With r2SCAN meta-GGA, we obtain for CaNiNb2N4 [Cmcm, No. 63] a plasma energy ħω_p of 1.90 eV, a root-mean-square Fermi velocity of 2.22 ×10⁵ m/s, a product of electrical resistivity ρ and carrier mean free path λ of 34.1 ×10⁻¹⁶ Ω m², a minimum plasma energy ħω_p of 1.24 eV, an ω_p,max of 2.24 eV and a resistivity–mean free path product along the best axis of 23.3 ×10⁻¹⁶ Ω m².
With r2SCAN meta-GGA, we obtain for Hf5CuSb3 [P6_3/mcm, No. 193] a plasma energy ħω_p of 3.13 eV, a root-mean-square Fermi velocity of 4.26 ×10⁵ m/s, a product of electrical resistivity ρ and carrier mean free path λ of 22.5 ×10⁻¹⁶ Ω m², a minimum plasma energy ħω_p of 2.44 eV, an ω_p,max of 4.18 eV and a resistivity–mean free path product along the best axis of 12.9 ×10⁻¹⁶ Ω m².
Calculations on Pd5Ga3 [Pbam, No. 55] with r2SCAN meta-GGA yield a plasma energy ħω_p of 3.65 eV, a root-mean-square Fermi velocity of 4.36 ×10⁵ m/s, a product of electrical resistivity ρ and carrier mean free path λ of 18.1 ×10⁻¹⁶ Ω m², a minimum plasma energy ħω_p of 3.45 eV, an ω_p,max of 3.93 eV and a resistivity–mean free path product along the best axis of 14.9 ×10⁻¹⁶ Ω m².
With r2SCAN meta-GGA, we obtain for Mn3Rh4Si [I4/mmm] a plasma energy ħω_p of 3.57 eV, a root-mean-square Fermi velocity of 3.52 ×10⁵ m/s, a product of electrical resistivity ρ and carrier mean free path λ of 16.1 ×10⁻¹⁶ Ω m², a minimum plasma energy ħω_p of 3.18 eV, an ω_p,max of 3.75 eV and a resistivity–mean free path product along the best axis of 15.6 ×10⁻¹⁶ Ω m².
With r2SCAN meta-GGA, we obtain for ZrPt5P [P4/mmm, No. 123] a plasma energy ħω_p of 3.25 eV, a root-mean-square Fermi velocity of 4.32 ×10⁵ m/s, a product of electrical resistivity ρ and carrier mean free path λ of 23.0 ×10⁻¹⁶ Ω m², a minimum plasma energy ħω_p of 2.91 eV, an ω_p,max of 3.41 eV and a resistivity–mean free path product along the best axis of 19.7 ×10⁻¹⁶ Ω m².
Calculations on CePuBr5 [P21/m] with r²SCAN+rVV10 yield a plasma energy ħω_p of 0.16 eV, a root-mean-square Fermi velocity of 0.42 ×10⁵ m/s, a product of electrical resistivity ρ and carrier mean free path λ of 924 ×10⁻¹⁶ Ω m², a minimum plasma energy ħω_p of 0.07 eV, an ω_p,max of 0.21 eV and a resistivity–mean free path product along the best axis of 534 ×10⁻¹⁶ Ω m².
Calculations on La5Sn3N [C2/m, No. 12] with r2SCAN meta-GGA yield a plasma energy ħω_p of 0.70 eV, a root-mean-square Fermi velocity of 1.63 ×10⁵ m/s, a product of electrical resistivity ρ and carrier mean free path λ of 183 ×10⁻¹⁶ Ω m², a minimum plasma energy ħω_p of 0.63 eV, an ω_p,max of 0.77 eV and a resistivity–mean free path product along the best axis of 152 ×10⁻¹⁶ Ω m².
With r2SCAN meta-GGA, we obtain for Cu7Si2 [P-3m1, No. 164] a plasma energy ħω_p of 7.61 eV, a root-mean-square Fermi velocity of 10.4 ×10⁵ m/s, a product of electrical resistivity ρ and carrier mean free path λ of 9.03 ×10⁻¹⁶ Ω m², a minimum plasma energy ħω_p of 7.03 eV, an ω_p,max of 7.88 eV and a resistivity–mean free path product along the best axis of 8.36 ×10⁻¹⁶ Ω m².
With r²SCAN+rVV10, we obtain for ScTe3 [P2_1/m, No. 11] a plasma energy ħω_p of 3.20 eV, a root-mean-square Fermi velocity of 6.39 ×10⁵ m/s, a product of electrical resistivity ρ and carrier mean free path λ of 31.9 ×10⁻¹⁶ Ω m², a minimum plasma energy ħω_p of 0.51 eV, an ω_p,max of 4.90 eV and a resistivity–mean free path product along the best axis of 14.0 ×10⁻¹⁶ Ω m².
With r2SCAN meta-GGA, we obtain for YNbB3 [P2_1/m, No. 11] a plasma energy ħω_p of 3.19 eV, a root-mean-square Fermi velocity of 4.52 ×10⁵ m/s, a product of electrical resistivity ρ and carrier mean free path λ of 23.3 ×10⁻¹⁶ Ω m², a minimum plasma energy ħω_p of 2.11 eV, an ω_p,max of 3.98 eV and a resistivity–mean free path product along the best axis of 14.8 ×10⁻¹⁶ Ω m².
Calculations on Ti3NiPd3As4 [Pm, No. 6] with r2SCAN meta-GGA yield a plasma energy ħω_p of 0.84 eV, a root-mean-square Fermi velocity of 1.42 ×10⁵ m/s, a product of electrical resistivity ρ and carrier mean free path λ of 109 ×10⁻¹⁶ Ω m², a minimum plasma energy ħω_p of 0.59 eV, an ω_p,max of 1.03 eV and a resistivity–mean free path product along the best axis of 72.0 ×10⁻¹⁶ Ω m².
With r2SCAN meta-GGA, we obtain for Y2FeGa3 [P63/mmc] a plasma energy ħω_p of 2.32 eV, a root-mean-square Fermi velocity of 2.71 ×10⁵ m/s, a product of electrical resistivity ρ and carrier mean free path λ of 27.4 ×10⁻¹⁶ Ω m², a minimum plasma energy ħω_p of 2.27 eV, an ω_p,max of 2.34 eV and a resistivity–mean free path product along the best axis of 23.5 ×10⁻¹⁶ Ω m².
With r2SCAN meta-GGA, we obtain for Y3Ru2Zn4 [C2/m, No. 12] a plasma energy ħω_p of 3.03 eV, a root-mean-square Fermi velocity of 3.95 ×10⁵ m/s, a product of electrical resistivity ρ and carrier mean free path λ of 22.5 ×10⁻¹⁶ Ω m², a minimum plasma energy ħω_p of 2.72 eV, an ω_p,max of 3.47 eV and a resistivity–mean free path product along the best axis of 17.7 ×10⁻¹⁶ Ω m².
With r2SCAN meta-GGA, we obtain for Ca2NiZn2 [C2/m] a plasma energy ħω_p of 3.63 eV, a root-mean-square Fermi velocity of 4.21 ×10⁵ m/s, a product of electrical resistivity ρ and carrier mean free path λ of 17.6 ×10⁻¹⁶ Ω m², a minimum plasma energy ħω_p of 2.85 eV, an ω_p,max of 4.28 eV and a resistivity–mean free path product along the best axis of 13.8 ×10⁻¹⁶ Ω m².
Calculations on Ba2Pd3Ga [Cmcm, No. 63] with r2SCAN meta-GGA yield a plasma energy ħω_p of 2.73 eV, a root-mean-square Fermi velocity of 4.55 ×10⁵ m/s, a product of electrical resistivity ρ and carrier mean free path λ of 32.7 ×10⁻¹⁶ Ω m², a minimum plasma energy ħω_p of 1.20 eV, an ω_p,max of 3.66 eV and a resistivity–mean free path product along the best axis of 18.8 ×10⁻¹⁶ Ω m².
Calculations on Ca2Mg3In [R-3m, No. 166] with r2SCAN meta-GGA yield a plasma energy ħω_p of 4.77 eV, a root-mean-square Fermi velocity of 6.27 ×10⁵ m/s, a product of electrical resistivity ρ and carrier mean free path λ of 14.7 ×10⁻¹⁶ Ω m², a minimum plasma energy ħω_p of 4.42 eV, an ω_p,max of 5.41 eV and a resistivity–mean free path product along the best axis of 12.3 ×10⁻¹⁶ Ω m².
Calculations on PdAg5 [Immm, No. 71] with r2SCAN meta-GGA yield a plasma energy ħω_p of 7.53 eV, a root-mean-square Fermi velocity of 12.0 ×10⁵ m/s, a product of electrical resistivity ρ and carrier mean free path λ of 10.5 ×10⁻¹⁶ Ω m², a minimum plasma energy ħω_p of 7.26 eV, an ω_p,max of 7.92 eV and a resistivity–mean free path product along the best axis of 9.55 ×10⁻¹⁶ Ω m².
Calculations on Sr2Pt3 [Immm, No. 71] with r2SCAN meta-GGA yield a plasma energy ħω_p of 3.55 eV, a root-mean-square Fermi velocity of 5.79 ×10⁵ m/s, a product of electrical resistivity ρ and carrier mean free path λ of 24.1 ×10⁻¹⁶ Ω m², a minimum plasma energy ħω_p of 2.39 eV, an ω_p,max of 4.48 eV and a resistivity–mean free path product along the best axis of 15.6 ×10⁻¹⁶ Ω m².
With r2SCAN meta-GGA, we obtain for MnPdPtGa [I-4m2, No. 119] a plasma energy ħω_p of 4.52 eV, a root-mean-square Fermi velocity of 6.51 ×10⁵ m/s, a product of electrical resistivity ρ and carrier mean free path λ of 16.4 ×10⁻¹⁶ Ω m², a minimum plasma energy ħω_p of 2.66 eV, an ω_p,max of 5.20 eV and a resistivity–mean free path product along the best axis of 12.7 ×10⁻¹⁶ Ω m².
With r2SCAN meta-GGA, we obtain for Li2MgPd4Al [R-3m] a plasma energy ħω_p of 5.66 eV, a root-mean-square Fermi velocity of 6.92 ×10⁵ m/s, a product of electrical resistivity ρ and carrier mean free path λ of 13.2 ×10⁻¹⁶ Ω m², a minimum plasma energy ħω_p of 5.63 eV, an ω_p,max of 5.70 eV and a resistivity–mean free path product along the best axis of 13.1 ×10⁻¹⁶ Ω m².
With r2SCAN meta-GGA, we obtain for NbRhPt2 [P4/mmm] a plasma energy ħω_p of 3.06 eV, a root-mean-square Fermi velocity of 4.31 ×10⁵ m/s, a product of electrical resistivity ρ and carrier mean free path λ of 26.7 ×10⁻¹⁶ Ω m², a minimum plasma energy ħω_p of 2.89 eV, an ω_p,max of 3.38 eV and a resistivity–mean free path product along the best axis of 22.6 ×10⁻¹⁶ Ω m².
With r2SCAN meta-GGA, we obtain for Ca3Ag4 [R-3, No. 148] a plasma energy ħω_p of 3.68 eV, a root-mean-square Fermi velocity of 5.51 ×10⁵ m/s, a product of electrical resistivity ρ and carrier mean free path λ of 21.4 ×10⁻¹⁶ Ω m², a minimum plasma energy ħω_p of 3.62 eV, an ω_p,max of 3.71 eV and a resistivity–mean free path product along the best axis of 21.2 ×10⁻¹⁶ Ω m².
With r2SCAN meta-GGA, we obtain for ScTiAu4Ga2 [P4/mmm, No. 123] a plasma energy ħω_p of 4.80 eV, a root-mean-square Fermi velocity of 6.94 ×10⁵ m/s, a product of electrical resistivity ρ and carrier mean free path λ of 15.2 ×10⁻¹⁶ Ω m², a minimum plasma energy ħω_p of 4.67 eV, an ω_p,max of 4.87 eV and a resistivity–mean free path product along the best axis of 14.8 ×10⁻¹⁶ Ω m².
Calculations on Sc2Fe12P7 [Pm, No. 6] with r2SCAN meta-GGA yield a plasma energy ħω_p of 1.19 eV, a root-mean-square Fermi velocity of 1.20 ×10⁵ m/s, a minimum plasma energy ħω_p of 0.98 eV and an ω_p,max of 1.31 eV.